Compound; Symmetry; Method; Result
SrCa2N2; P-3m1; r2SCAN; "mean on site force constant (Sr) 77 N/m; mean on site force constant (Ca) 131 N/m; mean on site force constant (N) 99 N/m"
orthorhombic Mg2AlTaN4; Pmn21; r2SCAN; "mean on site force constant (Mg) 174 N/m; mean on site force constant (Al) 304 N/m; mean on site force constant (Ta) 650 N/m; mean on site force constant (N) 293 N/m"
antiperovskite lithium oxide bromide; Pm-3m; r2SCAN; "mean on site force constant (Li) 52 N/m; mean on site force constant (O) 127 N/m; mean on site force constant (Br) 59 N/m"
monoclinic Ca2ZnBiAs; P21/m; r2SCAN+rVV10; "mean on site force constant (Ca) 61 N/m; mean on site force constant (Zn) 93 N/m; mean on site force constant (Bi) 81 N/m; mean on site force constant (As) 124 N/m"
rhombohedral Ba3LaInSe6; R-3c; r2SCAN+rVV10; "mean on site force constant (Ba) 59 N/m; mean on site force constant (La) 118 N/m; mean on site force constant (In) 100 N/m; mean on site force constant (Se) 77 N/m"
vacancy-ordered double perovskite cesium hexabromostannate(IV); -; r2SCAN+rVV10; "mean on site force constant (Cs) 23 N/m; mean on site force constant (Sn) 193 N/m; mean on site force constant (Br) 60 N/m"
monoclinic SrHfF6; P21/c; r2SCAN; "mean on site force constant (Sr) 124 N/m; mean on site force constant (Hf) 505 N/m; mean on site force constant (F) 125 N/m"
triclinic LuMoO4Cl; P-1; r2SCAN; "mean on site force constant (Lu) 193 N/m; mean on site force constant (Mo) 962 N/m; mean on site force constant (O) 263 N/m; mean on site force constant (Cl) 73 N/m"
anti-ReO3 tricopper nitride; -; r2SCAN; "mean on site force constant (Cu) 142 N/m; mean on site force constant (N) 301 N/m"
Tl3TaSe4; I-43m; r2SCAN+rVV10; "mean on site force constant (Tl) 24 N/m; mean on site force constant (Ta) 373 N/m; mean on site force constant (Se) 105 N/m"
monoclinic dysprosium orthotantalate; P2/c; r2SCAN; "mean on site force constant (Dy) 227 N/m; mean on site force constant (Ta) 593 N/m; mean on site force constant (O) 236 N/m"
monoclinic AgZnAsS3; Cc; r2SCAN; "mean on site force constant (Ag) 41 N/m; mean on site force constant (Zn) 95 N/m; mean on site force constant (As) 171 N/m; mean on site force constant (S) 128 N/m"